First-principles data

Cd1 Cr2 O14 P4 (No. 2) by r²SCAN+U -> computed smallest direct band-gap energy Eg,dir 2.98 eV